{"formula": "Be5Au on a GaP(110) substrate", "xc": "r²SCAN with HSE06 band edges", "remark": "this method failed its lab check", "electron barrier [eV]": 1.33, "hole barrier [eV]": 0.90}
{"formula": "zircon-type ErAsO4", "xc": "r²SCAN", "nearest neighbours (As–O) [Å]": 1.69, "nearest neighbours (Er–O) [Å]": 2.27}
{"formula": "MgVO(AsO4)", "sg": "P212121, No. 19", "xc": "r²SCAN", "rms displacement at 298 K (As, a) [Å]": 0.082, "rms displacement at 298 K (As, b) [Å]": 0.088, "rms displacement at 298 K (As, c) [Å]": 0.075, "rms displacement at 298 K (O, a) [Å]": 0.110, "rms displacement at 298 K (O, b) [Å]": 0.107, "rms displacement at 298 K (O, c) [Å]": 0.099}
{"formula": "La2Pt2Bi", "sg": "P4/mbm, No. 127", "xc": "r²SCAN+rVV10", "remark": "metallic, and in good metals electrons carry most of the heat", "bulk over shear modulus": 3.29, "longitudinal sound speed [km/s]": 3.33, "transverse sound speed [km/s]": 1.55, "mean sound speed [km/s]": 1.74, "Debye temperature [K]": 177, "minimum lattice thermal conductivity [W/(m K)]": 0.42}
{"formula": "Ni5O4(AsO4)2", "sg": "C2, No. 5", "xc": "r²SCAN+U", "elastic constant (C11) [GPa]": 190, "elastic constant (C12) [GPa]": 71.4, "elastic constant (C13) [GPa]": 55.1, "elastic constant (C22) [GPa]": 232, "elastic constant (C23) [GPa]": 65.3, "elastic constant (C33) [GPa]": 222}
{"formula": "ordered GaAs0.5P0.5", "sg": "Pca21, No. 29", "case": "2 + 2 superlattice", "xc": "GGA-PBEsol", "hole mass (harmonic mean over directions) [m_e]": 0.178}
{"formula": "L12 TiPt3", "xc": "PBEsol+SOC", "resistivity rise at 300 K [% per K]": 0.36, "resistivity at 77 K [μΩ cm]": 3.1, "resistivity of 8nm wire along best of three axes at 300 K [μΩ cm]": 70, "current weighted mean free path at 300 K [nm]": 26, "Drude lifetime at 300 K [fs]": 51, "electronic thermal conductivity by Wiedemann Franz at 300 K [W/(m K)]": 37}
{"formula": "Cu2SiTeSe2", "sg": "Imm2, No. 44", "xc": "r²SCAN", "density [g/cm³]": 5.42, "energy above competing phases [meV/atom]": 21}
{"formula": "CsMn3O6", "sg": "C2/m", "xc": "r²SCAN+U", "Neel temperature [K]": 83, "mean field temperature [K]": 177, "Curie Weiss temperature [K]": 13, "magnon bandwidth [meV]": 40, "fastest magnon speed [km/s]": 4.3, "slowest magnon speed [km/s]": 0.59}
{"formula": "β-WB", "sg": "Cmcm, No. 63", "xc": "r²SCAN", "remark": "without LO-TO splitting", "highest zone-center phonon [cm-1]": 674}
{"formula": "Cmc21 SrBi2Ta2O9(100) on Fd-3m MgAl2O4(100)", "xc": "r²SCAN+rVV10", "shortest distance across [Å]": 1.92}
{"formula": "SrAu5Sb2", "sg": "Immm, No. 71", "xc": "r²SCAN", "width of hyperbolic range [eV]": 0.00, "mean interband ε2 from 800 to 2500 nm": 29}
{"formula": "tetragonal Al2S3", "case": "(001)-oriented surface", "xc": "r²SCAN", "surface energy [J/m2]": 0.29}
{"formula": "In2NpBr4F2", "sg": "C2/m, No. 12", "xc": "r²SCAN+rVV10", "electrons per atom (filled shells, In 5s)": 1.9, "band centre from the valence band top (filled shells, In 5s) [eV]": -2.01, "electrons per atom (filled shells, In 5p)": 0.6, "band centre from the valence band top (filled shells, In 5p) [eV]": -2.82, "electrons per atom (filled shells, Np 6d)": 1.5, "band centre from the valence band top (filled shells, Np 6d) [eV]": -3.70}
{"formula": "TaNiSe3", "sg": "Ama2, No. 40", "xc": "r²SCAN+rVV10", "states at the Fermi level per eV per atom of its element (Ni 3d)": 0.95, "states at the Fermi level per eV per atom of its element (Ta 5d)": 0.38, "states at the Fermi level per eV per atom of its element (Se 4p)": 0.35}
{"formula": "RbLa2Br7", "sg": "Cmmm, No. 65", "xc": "r²SCAN+rVV10", "electron mass (along c) [m_e]": 28}